ZnGeO3 (Pnma) by r2SCAN -> shear modulus 117 GPa, Young's modulus 302 GPa
MgZnCl4 (P2/m) by r2SCAN -> shear modulus 10 GPa, Young's modulus 24 GPa
Mg5MnS6 (C2/m) by r2SCAN -> shear modulus 55.5 GPa, Young's modulus 135 GPa, Poisson ratio 0.22, density 2.90 g/cm³, hydrostatic bulk modulus 80.7 GPa, universal anisotropy index 0.01
Cu3FeSe4 (P-43m) by r2SCAN -> shear modulus 18.2 GPa, Young's modulus 46.6 GPa, Poisson ratio 0.28, density 5.53 g/cm³, hydrostatic bulk modulus 35.0 GPa, universal anisotropy index 0.00
La2BiCuS5 (Pnma) by r2SCAN -> shear modulus 34.9 GPa, Young's modulus 90.5 GPa, Poisson ratio 0.30, density 5.73 g/cm³, hydrostatic bulk modulus 73.0 GPa, universal anisotropy index 0.26
Sc4AuGa3 (P4/mmm) by r2SCAN -> shear modulus 37.4 GPa, Young's modulus 98.7 GPa, Poisson ratio 0.32, density 6.44 g/cm³, hydrostatic bulk modulus 90.3 GPa, universal anisotropy index 2.4
Bi3TeS2 (P-3m1) by r²SCAN+rVV10 -> shear modulus 17.8 GPa, Young's modulus 45.3 GPa, Poisson ratio 0.27, density 7.54 g/cm³, hydrostatic bulk modulus 28.2 GPa, universal anisotropy index 2.4
benitoite-type BaTiGe3O9 by r2SCAN -> shear modulus 47.3 GPa, Young's modulus 123 GPa, Poisson ratio 0.30, density 4.42 g/cm³, hydrostatic bulk modulus 104 GPa, universal anisotropy index 0.07
SrBOF3 (P21/c) by r2SCAN -> shear modulus 35.7 GPa, Young's modulus 88.5 GPa, Poisson ratio 0.24, density 4.10 g/cm³, hydrostatic bulk modulus 48.9 GPa, universal anisotropy index 1.1
K2GeAs2 (Ibam) by r²SCAN+rVV10 -> shear modulus 11 GPa, Young's modulus 28 GPa
Pt2B (P21/c) by r2SCAN -> shear modulus 51.7 GPa, Young's modulus 145 GPa, Poisson ratio 0.40, density 17.1 g/cm³, hydrostatic bulk modulus 243 GPa, universal anisotropy index 7.8
NbSiAs (P4/nmm) by r2SCAN -> shear modulus 103 GPa, Young's modulus 255 GPa
InBi (P4/nmm) by r²SCAN+rVV10 -> shear modulus 17 GPa, Young's modulus 45 GPa
Y3Cu2Al4 (C2/m) by r2SCAN -> shear modulus 56.2 GPa, Young's modulus 137 GPa, Poisson ratio 0.22, density 4.58 g/cm³, hydrostatic bulk modulus 78.2 GPa, universal anisotropy index 0.32
Ti3FeCo2 (P-3m1) by r2SCAN -> shear modulus 90.0 GPa, Young's modulus 225 GPa, Poisson ratio 0.25, density 6.62 g/cm³, hydrostatic bulk modulus 152 GPa, universal anisotropy index 0.02
TaV3Ga2C2 (P3m1) by r2SCAN -> shear modulus 126 GPa, Young's modulus 309 GPa, Poisson ratio 0.23, density 8.29 g/cm³, hydrostatic bulk modulus 191 GPa, universal anisotropy index 0.17
TlFeBr4 (Pnna) by r²SCAN+U+rVV10 -> shear modulus 6.2 GPa, Young's modulus 16.5 GPa, Poisson ratio 0.32, density 4.91 g/cm³, hydrostatic bulk modulus 15.1 GPa, universal anisotropy index 0.90
MgCrSF5 (P1) by r²SCAN+U -> shear modulus 4.5 GPa, Young's modulus 12.2 GPa, Poisson ratio 0.34, density 2.33 g/cm³, hydrostatic bulk modulus 7.4 GPa, universal anisotropy index 11
Hf7ZrO16 (P1) by r2SCAN -> shear modulus 117 GPa, Young's modulus 298 GPa, Poisson ratio 0.27, density 9.90 g/cm³, hydrostatic bulk modulus 220 GPa, universal anisotropy index 0.18
ordered Sr0.75Ca0.25Al2 (R3m) by r2SCAN -> shear modulus 41.4 GPa, Young's modulus 98.8 GPa, Poisson ratio 0.19, density 3.13 g/cm³, hydrostatic bulk modulus 53.6 GPa, universal anisotropy index 0.00
Sr3MgIn3 (C2/m) by r2SCAN -> shear modulus 14.7 GPa, Young's modulus 38.0 GPa, Poisson ratio 0.29, density 4.40 g/cm³, hydrostatic bulk modulus 30.7 GPa, universal anisotropy index 1.4
C10H6BrNO2 (P-1) by r²SCAN+rVV10 -> shear modulus 5.4 GPa, Young's modulus 14.1 GPa, Poisson ratio 0.32, density 1.84 g/cm³, hydrostatic bulk modulus 11.5 GPa, universal anisotropy index 7.4
TiSeS (P-3m1) by r²SCAN+rVV10 -> shear modulus 26 GPa, Young's modulus 64 GPa
Sr10Ge6F (I-42m) by r2SCAN -> shear modulus 24.2 GPa, Young's modulus 58.9 GPa, Poisson ratio 0.22, density 4.26 g/cm³, hydrostatic bulk modulus 34.8 GPa, universal anisotropy index 0.29
ordered W0.5Mo0.5Rh (I4/mmm) by r2SCAN -> shear modulus 161 GPa, Young's modulus 411 GPa, Poisson ratio 0.27, density 13.9 g/cm³, hydrostatic bulk modulus 304 GPa, universal anisotropy index 1.0
Zr3AlB4 (Pmmm) by r2SCAN -> shear modulus 153 GPa, Young's modulus 360 GPa, Poisson ratio 0.18, density 5.77 g/cm³, hydrostatic bulk modulus 183 GPa, universal anisotropy index 0.54
K2FeO4 (Pnma) by r²SCAN+U -> shear modulus 16 GPa, Young's modulus 40 GPa
Lu3NiGa5 (P-62m) by r2SCAN -> shear modulus 72.4 GPa, Young's modulus 175 GPa, Poisson ratio 0.21, density 9.59 g/cm³, hydrostatic bulk modulus 98.8 GPa, universal anisotropy index 0.26
Na4Ti5O12 (C2/m) by r2SCAN -> shear modulus 57.3 GPa, Young's modulus 142 GPa, Poisson ratio 0.24, density 3.56 g/cm³, hydrostatic bulk modulus 85.0 GPa, universal anisotropy index 1.2
Ti6Sb2P (P-62m) by r2SCAN -> shear modulus 61.1 GPa, Young's modulus 159 GPa, Poisson ratio 0.30, density 5.96 g/cm³, hydrostatic bulk modulus 130 GPa, universal anisotropy index 0.16
WMo2 (Fmmm) by r2SCAN -> shear modulus 139 GPa, Young's modulus 359 GPa
Ca5In4Ge (P4/mmm) by r2SCAN -> shear modulus 21.9 GPa, Young's modulus 55.6 GPa, Poisson ratio 0.27, density 4.45 g/cm³, hydrostatic bulk modulus 39.6 GPa, universal anisotropy index 2.7